DFT results

r²SCANh gives Al4CO4 [P21] a magnetic moment of 0.00 μB per formula unit.
r²SCAN+rVV10 predicts that monoclinic CoMgSb6 [C2/c, no. 15] has a total spin moment of 0.00 μB per formula unit.
r²SCAN predicts that triclinic AlSr2S3 [P-1, no. 2] has a total spin moment of 0.00 μB per formula unit.
r²SCAN+rVV10 gives cubic Au3Gd3Sb4 [I-43d, no. 220] (remark: the magnetic order is undecided) a net moment of 7.0 μB/formula unit.
r²SCAN gives orthorhombic MgScO4B [Pmc2_1, no. 26] a net moment per formula unit of 0.00 μB.
r²SCAN+rVV10 gives monoclinic Bi3CrSe6S2 [C2/m, no. 12] (remark: another spin order may be lower) a total magnetic moment per formula unit of 1.94 μB.
r²SCAN gives orthorhombic Mo3W5Na16O32 [P222, no. 16] a total magnetic moment of 0.00 μB per formula unit.
r²SCAN+rVV10 predicts that rhombohedral NbAlO3 [R-3, no. 148] (remark: the magnetic order is undecided) has a magnetic moment of 0.00 μB per formula unit.